Simulation summary

| Formula | Space group | Case | Method | Sommerfeld parameter γ [mJ/(mol K²)] |
|---|---|---|---|---|
| hexagonal Mo3Co2Ni | P-6m2 | - | PBEsol+DMFT | 26.520 |
| monoclinic Ba2Ir3RhGa10 | Cm | - | PBEsol+DMFT | 14.58 |
| Ni5Cu2Au2 | Immm | - | PBEsol+DMFT | 73.719 |
| orthorhombic La4NiAl3 | Pmm2 | lattice fixed to that of La4NiGa3 | PBEsol+DMFT | 22.320 |